Calculated properties

Crystal  Symmetry  System  Method  Remark  Result
a-Ge43Te36S21 (at.%)  -  -  r2SCAN with HSE06's shift  a learned potential made the glass  n(1550 nm) 3.739
Sr2MgAg  R3m  -  r²SCAN  -  volumetric mass density 3.283 g/cm^3; mean NN distance 3.121 Å; lattice constant a 4.738 Å; c lattice constant 24.00 Å; ⟨d_NN⟩ (Ag site, 3-fold coordination) 2.735 Å
CsAu(NH3)  C2/c  -  r²SCAN  -  elastic constant C11 23.1 GPa; elastic constant C12 10.4 GPa; elastic constant C13 10.9 GPa; elastic constant C22 27.2 GPa; elastic constant C23 8.6 GPa; elastic constant C33 20.6 GPa
AgAu2Fe4  Cmmm  -  MS-B86bl  -  density of states within about 0.2 eV of the Fermi energy 0.655 states/eV per atom; spin polarization near E_F -51.01 %; maximum atom-resolved spin moment 2.712 Bohr magnetons
PbSe3  Pnma  -  r2SCAN+rVV10  -  incompressibility 27 GPa
CuAlSe2(110) (I-42d) on a BaTiO3(110) (P4mm) substrate  -  -  r2SCAN+rVV10  -  interface separation energy 1.42 J/m^2; closest atomic contact across the interface 1.87 Å; interface dipole potential step ΔV 1.77 eV
BaTaTeO6  No. 163  -  r²SCAN  has imaginary modes; without LO-TO splitting  top zone-centre optical mode 703 cm-1
Ti6NbMoGe4  No. 12  -  r²SCAN  -  lowest zone-center optical phonon frequency (negative if imaginary) 98.14 cm-1
Mn3Cr3Te8  No. 166  -  r2SCAN+rVV10  -  E_f -0.48 eV/atom
CaAg3  No. 194  -  r²SCAN  -  R at λ = 450 nm 79 %; R at λ = 550 nm 87 %; R at λ = 633 nm 89 %; R at λ = 650 nm 89 %
weberite-type La3TaO7  No. 63  La 3d core electrons, reference: fcc lanthanum, in space group 225  r²SCAN  -  initial-state contribution to the binding energy shift -3.66 eV
RbHSeO4  No. 1  -  r²SCAN  -  Rb 4p orbital occupancy per atom 6.0; occupied Rb 4p band center relative to the valence band maximum -7.65 eV; H 1s orbital occupancy per atom 0.4; occupied H 1s band center relative to the valence band maximum -6.98 eV; Se 4p orbital occupancy per atom 1.5; occupied Se 4p band center relative to the valence band maximum -4.91 eV
C15H13ClN2O2  P-1  -  r2SCAN+rVV10  -  EFG V_zz (Cl) 35.4 ×10²¹ V/m²; EFG asymmetry (Cl) 0.14; unsigned quadrupole coupling constant (QCC) of Cl 69.8 MHz; highest Cl NQR frequency 35.0 MHz
Mg3Ir2In  No. 65  -  r²SCAN  -  ρλ along the worst axis 19.5 ×10⁻¹⁶ Ω m²
Ba8RhPt2Au  No. 10  -  r²SCAN  metallic, and in good metals electrons carry most of the heat  B/G ratio 2.31; longitudinal sound velocity 2.54 km/s; speed of sound (transverse waves) 1.33 km/s; mean sound velocity v_m 1.49 km/s; θ_Debye 125 K; lower limit of lattice thermal conductivity 0.23 W/(m K)
CeAg3Cl8  No. 166  -  HSE06  -  calculated energy gap 0.00 eV
CsSmCdTe3  No. 63  -  r2SCAN+rVV10  -  EFG V_zz (Cs) 2.52 ×10²¹ V/m²; EFG asymmetry (Cs) 0.28; unsigned quadrupole coupling constant (QCC) of Cs 0.209 MHz; highest Cs NQR frequency 0.044 MHz; EFG V_zz (Cd) -5.17 ×10²¹ V/m²; EFG asymmetry (Cd) 0.38
Zr2Ni7  C2/m  -  r²SCAN  -  Zr 4d orbital occupancy per atom 3.2; occupied Zr 4d band centre relative to E_F -2.73 eV; Ni 3d orbital occupancy per atom 8.8; occupied Ni 3d band centre relative to E_F -1.99 eV
a-B0.8Ti0.2O1.16N0.29/GaN  -  -  r²SCAN  a learned potential made the glass  mass density of the insulator 2.036 g/cm^3; optical dielectric constant of the insulator 2.751
ordered Pd3Ga0.5Al0.5  No. 123  -  r²SCAN  metallic, and in good metals electrons carry most of the heat  B/G ratio 3.71; longitudinal sound velocity 4.83 km/s; speed of sound (transverse waves) 2.15 km/s; mean sound velocity v_m 2.43 km/s; θ_Debye 296 K; lower limit of lattice thermal conductivity 0.85 W/(m K)
VRuIr  No. 63  Ru-99 Mossbauer data  r²SCAN  -  Ru Mössbauer shift δ (w.r.t. Ru metal) 0.05 mm/s; quadrupolar coupling constant at the Ru nucleus 0.17 mm/s; EFG V_zz (Ru) 2.16 ×10²¹ V/m²; EFG asymmetry (Ru) 0.17
ordered Cd0.25Mg0.75O  No. 166  -  PBEsol  -  arithmetic mean of the Voigt and Reuss shear moduli 90.55 GPa; Young's modulus E in the Hill approximation 226.7 GPa; elastic stiffness coefficient c11 278.6 GPa; elastic stiffness coefficient c12 86.37 GPa; elastic stiffness coefficient c13 82.23 GPa
Zr5MoCu2  No. 139  -  OFR2  doubtful: it includes the strain energy of another functional's geometry  E_f 0.00 eV/atom
Na2AgBi  No. 63  temperature: 600, bands: hse06, carriers: electrons, doping: 19  strained cells' levels (r2SCAN, without spin-orbit coupling)  -  conduction-band deformation potential 1.6 eV
IrCu2  No. 12  -  r²SCAN  -  elastic constant C46 -18.7 GPa
Fe3Pt4Ga  No. 47  -  r²SCAN  -  free-carrier plasma frequency 4.76 eV; r.m.s. Fermi speed 5.20 ×10⁵ m/s; interconnect figure of merit ρλ 14.9 ×10⁻¹⁶ Ω m²; minimum unscreened plasma frequency 3.81 eV; ω_p,max 5.90 eV; figure of merit ρλ along the optimal transport axis 9.83 ×10⁻¹⁶ Ω m²
CuIn3  Pm-3m  -  PBEsol  -  density of states within about 0.2 eV of the Fermi energy 0.443 states/eV per atom; ⟨v_F⟩ 12.72 10⁵ m/s; energy relative to the P3m1 phase 75.94 meV per atom
BaAu2  No. 74  on the lattice of BaHg2  r²SCAN  -  incompressibility 25 GPa
CsRbCdSn  No. 11  -  r²SCAN  -  ΔE(VB1–VB2) 0.29 eV
a-Al0.56Hf0.44O0.772N0.632  -  -  r2SCAN+rVV10  a learned potential made the glass; this method failed its lab check; its conductivities tend to be low  Allen-Feldman thermal conductivity at 600 K 1.06 W/(m K)
BaNiIrCu  No. 160  -  r²SCAN  -  average Bader charge of Ba 1.27 e; average Bader charge of Ni -0.17 e; average Bader charge of Ir -0.98 e; average Bader charge of Cu -0.12 e
Sr2Pt4SnBi3  No. 115  -  r2SCAN+rVV10  -  spectral width of the indefinite-permittivity range 0.00 eV; average interband ε₂ between 800 and 2500 nm 30